Simulation summary

Compound	Symmetry	Functional	Cell volume V (6 atoms) [Å³]
trigonal Sn<sub>3</sub>Se<sub>2</sub>Te	#164	PET-OMat-S (machine-learned potential)	176.2